Simulation summary

## C<sub>14</sub>H<sub>15</sub>BrO<sub>4</sub>S in P-1
r2SCAN+rVV10 results
hull distance: 220 meV per atom
cohesive energy: 4.78 eV/atom
ρ: 1.71 g/cc

## C<sub>12</sub>H<sub>6</sub>HgI<sub>2</sub>N<sub>2</sub>O<sub>2</sub> in Cc
r2SCAN+rVV10 results
hull distance: 266 meV per atom
cohesive energy: 5.12 eV/atom
ρ: 3.23 g/cc
ΔH<sub>f</sub> (incl. SOC): -0.101 eV/atom

## HgAgF<sub>4</sub> in I4/mcm
r²SCAN results
hull distance: 0.0 meV per atom
cohesive energy: 2.62 eV/atom
ρ: 7.58 g/cc
ΔH<sub>f</sub> (incl. SOC): -1.468 eV/atom

## K<sub>2</sub>CaS<sub>2</sub>O<sub>8</sub> in R-3m
r²SCAN results
hull distance: 4 meV per atom
cohesive energy: 4.70 eV/atom
ρ: 3.01 g/cc

## Ba2CaO2F2 in I4/mmm
r²SCAN results
hull distance: 96 meV per atom
cohesive energy: 5.35 eV/atom
ρ: 4.85 g/cc

## Cs2LiMnBr5 in Cmc21
r2SCAN+U+rVV10 results
hull distance: 50 meV per atom
ρ: 3.93 g/cc

## Ag<sub>8</sub>Se<sub>2</sub>S in Cm
r²SCAN results
hull distance: 83 meV per atom
cohesive energy: 2.84 eV/atom
ρ: 8.11 g/cc

## TiBi<sub>3</sub>SbO<sub>9</sub> in P2<sub>1</sub>
r²SCAN results
hull distance: 5 meV per atom
cohesive energy: 4.67 eV/atom
ρ: 8.37 g/cc
ΔH<sub>f</sub> (incl. SOC): -1.729 eV/atom

## VZnP<sub>2</sub>O<sub>7</sub> in P-1
r2SCAN+U results
hull distance: 20 meV per atom
ρ: 3.91 g/cc

## Tutton's salt Cs<sub>2</sub>Mn(SO<sub>4</sub>)<sub>2</sub>·6H<sub>2</sub>O
r2SCAN+U results
hull distance: 0.0 meV per atom
ρ: 2.78 g/cc
experimental value: density = 2.7375 g/cm³ (Tutton salt, 293 K)

## Ba2V2O7 in P-1
r²SCAN results
hull distance: 48 meV per atom
cohesive energy: 6.03 eV/atom
ρ: 4.57 g/cc

## WAlO<sub>4</sub> in P2<sub>1</sub>/c
r2SCAN+U results
hull distance: 51 meV per atom
ρ: 7.50 g/cc
experimental value: WAlO4 (C2/m): density = 7.69 g/cm³ (single crystal)